TaMoW2 in Fm-3m
functional: r2SCAN meta-GGA
volume of the conventional unit cell: 259.9 Å³
number of atoms in the cell: 16

trigonal As2 Mg2 S3 Te2 in #164
functional: HSE06+D3
volume of the conventional unit cell (Z = 1): 187.3 Å³
volume per atom: 20.81 Å³

trigonal Ba1 Ca1 O3 Sr1 in #156
functional: r²SCAN+rVV10
volume of the conventional unit cell (6 atoms): 102.3 Å³
volume per atom: 17.05 Å³

Fe2Sn in Cmmm
functional: DFT (PBEsol)
volume of the conventional unit cell (Z = 2): 83.70 Å³
volume per atom: 13.95 Å³

monoclinic B1 In1 N2 in #8
functional: DFT (PBEsol)
volume of the conventional unit cell: 161.2 Å³
number of atoms in the cell: 16

hexagonal As2 Cr3 Hf3 P1 in #174
functional: r²SCAN+rVV10
volume of the conventional unit cell: 133.5 Å³
number of atoms in the cell: 9

hexagonal Ag1 Au1 Ba2 Bi2 in #187
functional: r²SCAN+rVV10
volume of the conventional unit cell (6 atoms): 194.7 Å³

CsCl-type RbBr in Pm-3m
functional: PET-OMAD-S (machine-learned potential)
volume of the conventional unit cell (Z = 1): 67.59 Å³

LiPtNiGa in F-43m
functional: r2SCAN meta-GGA
volume of the conventional unit cell (16 atoms): 200.3 Å³

cubic Ag1 Nb6 Pt1 in #200
functional: PET-OMAD-S (machine-learned potential)
volume of the conventional unit cell (Z = 1): 136.9 Å³

tetragonal Bi1 Ca1 Li1 in #129
functional: WC
volume of the conventional unit cell (6 atoms): 156.3 Å³

monoclinic C5 Ta6 in #12
functional: PET-OMAD-S (machine-learned potential)
volume of the conventional unit cell (22 atoms): 259.0 Å³

tetragonal Cd1 Pb1 S4 Sn2 in #123
functional: r2SCAN meta-GGA
volume of the conventional unit cell (Z = 1): 192.2 Å³
volume per atom: 24.03 Å³

Li3Al in Fm-3m
functional: DFT (PBE)
volume of the conventional unit cell (16 atoms): 269.0 Å³
volume per atom: 16.81 Å³

orthorhombic Fe1 Li1 O4 Tc1 in #74
functional: HSE06 hybrid DFT
volume of the conventional unit cell (28 atoms): 293.7 Å³

orthorhombic hafnium titanate in #47
functional: DFT (PBEsol)
volume of the conventional unit cell (12 atoms): 136.3 Å³
volume per atom: 11.36 Å³

monoclinic In15 S8 Se16 W1 in #8
functional: r²SCAN+rVV10
volume of the conventional unit cell (80 atoms): 2545 Å³
volume per atom: 31.81 Å³

monoclinic Nb3 O10 V1 in #6
functional: MACE-MPA-0+D3(BJ) (machine-learned potential)
volume of the conventional unit cell (Z = 1): 196.0 Å³
volume per atom: 14.00 Å³

AgBe3AlTe5 in P1
functional: HSE06 hybrid DFT
volume of the conventional unit cell (Z = 1): 253.8 Å³

BaZnPH in P3m1
functional: r2SCAN meta-GGA
volume of the conventional unit cell: 77.80 Å³
number of formula units Z: 1

tetragonal In1 La1 O1 Se2 in #129
functional: r2SCAN meta-GGA
volume of the conventional unit cell: 230.6 Å³
number of atoms in the cell: 10

Mg2Y2LuIn in P-3m1
functional: rev-vdW-DF2
volume of the conventional unit cell: 156.6 Å³
number of formula units Z: 1
volume per atom: 26.10 Å³

tetragonal lithium potassium tungstate in #82
functional: PET-OMat-S (machine-learned potential)
volume of the conventional unit cell: 258.7 Å³
number of atoms in the cell: 14

Co3O2(BO3) in P2/m
functional: r²SCAN+U
volume of the conventional unit cell: 169.0 Å³
number of atoms in the cell: 18